DFT results

Crystal	Symmetry	System	Method	Result
TaW2	I4/mmm	spin-orbit: if heavy	the bands' velocities (r2SCAN, with PBEsol's spin-orbit correction)	plasma energy in r2SCAN 6.35 eV
cubic LuMg₂	Fd-3m	-	r²SCAN	plasma energy in r2SCAN 4.90 eV; resistivity at 300 K of a square wire 8 nm wide in r2SCAN 31.3 μΩ cm; phonon-limited resistivity at 77 K by Ziman's formula in r2SCAN 3.44 μΩ cm; Drude lifetime of the electrons at 300 K in r2SCAN 11.2 fs; rise of the phonon-limited resistivity with temperature at 300 K in r2SCAN 0.353 % per K; ratio of the highest to the lowest resistivity by direction in r2SCAN 1.00